Calculated properties

Compound, Space group, Functional, Result
Zn2Zr3, "C2/m, monoclinic", r2SCAN, Zr 4d orbital occupancy per atom 3.4; Zr 4d-band center vs. EF (occupied states) -1.55 eV; Zn 3d orbital occupancy per atom 9.9; Zn 3d-band center vs. EF (occupied states) -7.25 eV
3R beta-CuSCN, "R3m, rhombohedral", r2SCAN, mean longitudinal optical phonon energy 18 meV